We ran r2SCAN with HSE06 band edges on TaGe2/GaN (10-10) (remark: this method failed its lab check) and found that its Schottky barrier Φn is 0.85 eV and its Schottky barrier Φp is 2.30 eV.